GGA-PBEsol gives LaAuCuGa2 [P4/nmm] a conventional cell volume of 189.3 Å³, a number of atoms in the cell of 10 and a volume per atom of 18.93 Å³.
MACE-MPA-0 (machine-learned potential) predicts that InAl2BP4 [R3m] has a cell volume (hexagonal axes, 24 atoms) of 476.8 Å³ and a volume per atom of 19.87 Å³.
r²SCAN-L predicts that Ba3SrN4Br2 [P1] has a conventional cell volume of 238.7 Å³, a number of formula units Z of 1 and a volume per atom of 23.87 Å³.
r2SCAN meta-GGA gives TaNb4Te4 [I4/m] a unit cell volume (Z = 2) of 428.4 Å³ and a volume per atom of 23.80 Å³.
GGA-PBEsol predicts that CsRb3C4O4 [Amm2] has a unit cell volume (24 atoms) of 454.1 Å³.
DFT-LDA gives Mg2AgCd [Fm-3m] a unit cell volume of 290.2 Å³ and a number of atoms in the cell of 16.
DFT-LDA gives C20H10Br8O4 [P-1] a unit-cell volume of 555.2 Å³, a number of atoms in the cell of 42 and a volume per atom of 13.22 Å³.
PET-OMat-S (machine-learned potential) gives Ag2Al3 [P-3m1] a volume of the unit cell of 91.44 Å³ and a number of atoms in the cell of 5.
r2SCAN meta-GGA predicts that Rb2ThPbS4 [P2/m] has a cell volume (Z = 1) of 242.7 Å³ and a volume per atom of 30.34 Å³.
PET-OMAD-S (machine-learned potential) gives ordered In0.75Al0.25 [P4/mmm] a cell volume V of 93.73 Å³, a number of atoms in the cell of 4 and a volume per atom of 23.43 Å³.
SevenNet-l3i5 (machine-learned potential) predicts that Cs2PbSnI5Br [Pmmm] has a unit cell volume of 495.5 Å³, a number of formula units Z of 1 and a volume per atom of 49.55 Å³.
PET-OMAD-S (machine-learned potential) gives KSrMg4 [F-43m] a volume of the conventional unit cell (24 atoms) of 756.4 Å³.
HSE06 hybrid DFT gives BaSr5S2Se4 [C2/m] a unit cell volume (Z = 2) of 735.0 Å³.
GGA-PBEsol gives Li2InPTe [P4/mmm] a cell volume of 106.0 Å³, a number of formula units Z of 1 and a volume per atom of 21.20 Å³.
r2SCAN meta-GGA gives Pb3Ti2O7 [I4/mmm] a volume of the unit cell of 319.2 Å³ and a number of formula units Z of 2.
r2SCAN meta-GGA gives MgSn2O3 [Pnma] a volume of the unit cell of 375.8 Å³ and a number of atoms in the cell of 24.